With r2SCAN+rVV10, we obtain for trigonal MnOHBr (P3m1, no. 156) a cell volume V (4 atoms) of 58.16 Å³.
Calculations on Mo3Cr3Si2 (R32) with r2SCAN yield a cell volume V (hexagonal axes) of 311.8 Å³, a number of formula units Z of 3 and a volume per atom of 12.99 Å³.
With r2SCAN+U+rVV10, we obtain for alpha-V2Cu3O8 a cell volume V (13 atoms) of 152.0 Å³ and a volume per atom of 11.69 Å³.
With MACE-MPA-0 (machine-learned potential), we obtain for cubic TiSnBa2O6 (Fm-3m, no. 225) a cell volume V (Z = 4) of 550.7 Å³.
Calculations on LaNiO6I (P312) with PBEsol yield a cell volume V of 119.5 Å³ and a number of atoms in the cell of 9.
Calculations on SrYScTe4 (P2/m) with HSE06 yield a cell volume V (Z = 1) of 251.8 Å³.
Calculations on CsRbLi4Cl6 (C2/m) with PBEsol yield a cell volume V (Z = 2) of 554.2 Å³.
Calculations on monoclinic WSnS5 (C2, no. 5) with PBEsol yield a cell volume V (Z = 4) of 908.0 Å³.
With PBEsol, we obtain for tetragonal SnPbK2F6 (P4/mmm, no. 123) a cell volume V (10 atoms) of 208.2 Å³.
With PET-MAD-S 1.6 (machine-learned potential), we obtain for orthorhombic Ta4Zr4SiGe3 (Amm2, no. 38) a cell volume V of 446.0 Å³, a number of formula units Z of 2 and a volume per atom of 18.58 Å³.
Calculations on cubic Tl3Ca (Pm-3m, no. 221) with LDA yield a cell volume V of 102.2 Å³, a number of atoms in the cell of 4 and a volume per atom of 25.55 Å³.
With PET-MAD-S 1.6+D3(BJ) (machine-learned potential), we obtain for monoclinic KrF3 (P2_1/c, no. 14) (remark: doubtful: it relaxed to a cell whose proportions differ from the given one's by over 8%) a cell volume V of 274.6 Å³, a number of atoms in the cell of 16 and a volume per atom of 17.16 Å³.
Calculations on orthorhombic V2TeO7 (P2_12_12, no. 18) with r2SCAN yield a cell volume V (Z = 2) of 334.8 Å³ and a volume per atom of 16.74 Å³.
With SevenNet-l3i5 (machine-learned potential), we obtain for trigonal Ti6NO (P-31c, no. 163) a cell volume V (Z = 2) of 222.5 Å³.
Calculations on YBi3O6 (R-3) with r2SCAN yield a cell volume V (hexagonal axes) of 1038 Å³ and a number of formula units Z of 6.
Calculations on orthorhombic ThCuCsTe3 (Cmcm, no. 63) with r2SCAN+rVV10 yield a cell volume V (Z = 4) of 862.3 Å³ and a volume per atom of 35.93 Å³.
With PBEsol, we obtain for alpha-quartz SiO2 a cell volume V of 116.1 Å³, a number of formula units Z of 3 and a volume per atom of 12.90 Å³.
Calculations on tetragonal RhPt (P4/mmm, no. 123) with r2SCAN yield a cell volume V of 29.00 Å³, a number of atoms in the cell of 2 and a volume per atom of 14.50 Å³.
With HSE06+D3, we obtain for monoclinic As2TeSe2 (Cm, no. 8) a cell volume V of 254.5 Å³ and a number of atoms in the cell of 10.
With PET-OMat-S (machine-learned potential), we obtain for orthorhombic Nb3HfCN3 (Amm2, no. 38) a cell volume V (Z = 2) of 182.3 Å³.
With r2SCAN, we obtain for cubic Al2Zr3O (P4_132, no. 213) a cell volume V (Z = 4) of 400.1 Å³.
Calculations on orthorhombic InTi3 (Cmcm, no. 63) with r2SCAN yield a cell volume V of 287.6 Å³ and a number of atoms in the cell of 16.
Calculations on tetragonal Mg5Pb5Ag8Li2S20 (I-4, no. 82) with r2SCAN yield a cell volume V of 1588 Å³ and a number of atoms in the cell of 80.
With r2SCAN, we obtain for trigonal Mo2Si (P-31m, no. 162) a cell volume V (Z = 3) of 158.8 Å³.
With PW91, we obtain for cubic perovskite TaNaO3 a cell volume V of 62.96 Å³ and a number of atoms in the cell of 5.
Calculations on hexagonal ZrHfCTe (P-6m2, no. 187) with rSCAN yield a cell volume V (8 atoms) of 142.4 Å³ and a volume per atom of 17.80 Å³.
With PBE, we obtain for orthorhombic NbHf2TiSi8 (Pmm2, no. 25) a cell volume V of 186.4 Å³ and a number of atoms in the cell of 12.
With r2SCAN, we obtain for monoclinic Fe2Mn2ScLuC4 (C2, no. 5) a cell volume V (Z = 2) of 213.2 Å³.
With r2SCAN, we obtain for tetragonal CuZrSiAs (P4/nmm, no. 129) a cell volume V (8 atoms) of 129.1 Å³.
With Stillinger-Weber (force field), we obtain for ZnCd5S2Se4 (R3) a cell volume V (hexagonal axes, Z = 3) of 929.7 Å³.
Calculations on tetragonal In3Sr7O2 (I4/mmm, no. 139) with r2SCAN yield a cell volume V (Z = 2) of 763.4 Å³.
With MS1, we obtain for corundum-type Ti2O3 a cell volume V (hexagonal axes) of 316.0 Å³ and a number of atoms in the cell of 30.